[HSE] amorphous Zr2Al2O7, Al vacancy, mean over sites (remark: this method missed its lab check; a learned potential made the glass): ε_vert(-2→-3) − E_VBM = 3.64 eV, vertical trap depth below the conduction band edge for q = -2 → -3 = 1.63 eV